DFT results

[r²SCAN+U] CuPbP2O7 in P2_1/c, #14: ΔHf = -2.1 eV atom⁻¹
[r²SCAN with HSE06 band edges] sodalite-type Mg4P6N12S, native sulfur interstitial, at the allowed chemical potentials that minimize its formation energy: defect formation energy with EF halfway between the VBM and CBM = 2.38 eV
[DD-RSH-CAM] Zn2NaRbP2 in P-3m1, #164, rubidium vacancy: ε(-1/0) − Ev = 0.04 eV, Ec − ε(-1/0) = 1.77 eV
[PBEsol] Al3InAs4 in Pmmm, #47: volume = 19 Å3/atom
[r²SCAN with HSE06 band edges] crystalline Ti3VN4 on amorphous HfO2 (remark: a learned potential made the glass; doubtful): Schottky barrier to the valence band = 4.199 eV
[HSE06] Nb2Ga2Sr3BaO12 in Ibam, #72: calculated band gap with SOC = 4.80 eV
[r²SCAN+U+rVV10] Fe2Tl2Br7 in Cm, #8: dNN(Fe–Br) = 2.36 Å, dNN(Tl–Br) = 3.24 Å
[r²SCAN+rVV10] ScBr in R-3m, #166 (remark: the magnetic order is undecided): largest site-resolved magnetic moment = 0.41 μ_B, net magnetization = 0.19 T, abs(P(EF)) = 70 %, ferromagnetic stabilization energy relative to the lowest competing magnetic order = 1 meV per magnetic atom
[r2SCAN] La2PdZn3Ge4 in P-4m2: plasma frequency ωp = 4.09 eV, rms Fermi velocity ⟨v_F²⟩^(1/2) = 6.23 ×10⁵ m/s, resistivity–mean free path product (ρλ) = 21.5 ×10⁻¹⁶ Ω m², lowest free-carrier plasma energy = 2.10 eV, Drude plasma energy (maximum over directions) = 4.79 eV, product of bulk resistivity and mean free path (ρ0λ) along the optimal axis = 16.6 ×10⁻¹⁶ Ω m²
[r2SCAN] ε-Fe3Ge (remark: metallic, and in good metals electrons carry most of the heat): Wiedemann–Franz estimate of the electron thermal conductivity in PBEsol at 300 K = 39 W/m-K, bulk/shear modulus ratio = 2.52, longitudinal wave velocity = 5.14 km/s, shear-wave speed cs = 2.62 km/s, mean sound velocity vm = 2.93 km/s, ΘD = 379 K, minimum lattice thermal conductivity = 1.1 W/m-K
[r2SCAN] GaS in Pnnm: compression modulus = 40 GPa; vs measured: GaS (P63/mmc): bulk modulus 37 GPa
[HSE12s] Ni2PtMo in I4/mmm, #139 (remark: doubtful: it includes the strain energy of another functional's geometry): E − E(I-4m2) = 62.31 meV per atom
[r²SCAN+rVV10 with HSE06 band edges] CdHg3S4 in I-42m, #121, lanthanum dopant on a mercury site, crystallographic site 4d, (x, y, z) = (0, 0.5, 0.25): ε(0/+1) − Ev = 0.82 eV, Ec − ε(0/+1) = 0.00 eV
[HSE06] RuP in P-1, #2: calculated E_gap = 0.0 eV
[r²SCAN+rVV10] Ni5CoTe12 in C2/m: plasma frequency ωp = 3.05 eV, rms Fermi velocity ⟨v_F²⟩^(1/2) = 4.02 ×10⁵ m/s, resistivity–mean free path product (ρλ) = 24.1 ×10⁻¹⁶ Ω m², lowest free-carrier plasma energy = 2.43 eV, Drude plasma energy (maximum over directions) = 3.39 eV, product of bulk resistivity and mean free path (ρ0λ) along the optimal axis = 20.7 ×10⁻¹⁶ Ω m²
[r2SCAN] La2BaO4 in Pnma, #62: volume = 18 Å3/atom
[r2SCAN] Ir2YO6 in P-31m, #162 (remark: without scattering by spins): a-axis lattice thermal conductivity at 300 K (r2SCAN, phonon BTE) = 11.29 W/m-K, κL along b at 300 K (r2SCAN, phonon BTE) = 11.29 W/m-K, c-axis lattice thermal conductivity at 300 K from the Boltzmann transport equation with r2SCAN = 7.09 W/m-K, Tr(κL)/3 of the isotopically pure material at 300 K (BTE, r2SCAN functional) = 9.92 W/m-K, phonon thermal conductivity κph in the direction where it is highest, from the Boltzmann equation with r2SCAN at 300 K = 11.29 W/m-K
[r²SCAN+rVV10] Ga2Te2IBr in Cm, #8: electron density-of-states effective mass = 1.0 m0, NC (300 K) = 2.5e+19 cm⁻³, spacing of the two lowest CBs = 1.86 eV, mh = 1.0 m0, mdh* = 1.4 m0, Nv at 300 K = 4.1e+19 cm⁻³
[r2SCAN] Pt9NbMg2 in P4/mmm, #123: bare Drude plasma energy = 4.11 eV, minimum principal-axis bare plasma energy ħω_p,min = 3.58 eV, solar absorptance of an opaque sample = 37 %, T_lum (film thickness 10 nm) = 11 %, spectral width of the hyperbolic regime = 0.00 eV, average imaginary part of the interband relative permittivity (800–2500 nm) = 37
[r2SCAN] RhV6Ge in Pm-3, #200: Fermi-level density of states = 1.10 per eV per atom
[r²SCAN with HSE06 band edges] alpha-Ti4Bi2O11, bismuth vacancy: no. of unpaired electrons for defect charge +1 = 2, no. of unpaired electrons for defect charge -3 = 0.00
[r2SCAN] Ir in R-3m, #166: Im ε_inter at ħω = 3 eV = 22, Im ε_inter at ħω = 5 eV = 7.6
[r2SCAN] Eu2AsCl in R-3m, #166: volume = 28 Å3/atom
[r2SCAN] Bi3SbO7 in P-1: conduction-band Fröhlich electron–phonon coupling constant = 2.54, electron-polaron binding energy Eb = 128 meV, effective mass of the electron polaron = 1.3 m0, Fröhlich coupling constant α for holes = 4.44, hole polaron stabilization energy = 232 meV, hole polaron effective mass = 7.4 m0